First-principles data

RbCuO₂ (rubidium copper oxide) (P2₁/m)
functional: GGA-PBEsol
remark: doubtful: it relaxed to a cell whose proportions differ from the given one's by over 8%
unit cell volume (8 atoms): 153.1 Å³

DyAl₃C₃ (dysprosium aluminum carbide) (P6₃/mmc)
functional: r²SCAN
volume of the unit cell: 174.6 Å³
number of formula units Z: 2

intermetallic PtCu₅Zn₆ (Cmmm)
functional: r²SCAN
unit cell volume: 307.2 Å³
number of atoms in the cell: 24
volume per atom: 12.80 Å³

SrNiGe₂ (strontium nickel germanide) (Cmcm)
functional: r²SCAN
volume of the unit cell (16 atoms): 315.8 Å³
volume per atom: 19.74 Å³